First-principles data

Compound, Space group, Functional, D_calc [g/cc], E_compound − E_competing phases [meV atom⁻¹], Cohesion energy [eV atom⁻¹], Density of states at the Fermi level [per eV per atom]
AlN2Zr4, "P63/mmc, No. 194", r2SCAN, 6.07, 103, 6.37, 0.40